Computed values

Compound & Symmetry & Method & Calculated E_gap [eV] \\
\hline
tetragonal SnHg3SeTe3 & P4/mmm & HSEsol & 0.00 \\
tetragonal Al3CsGeSb2 & P42/mmc & HSE06 hybrid DFT & 0.35 \\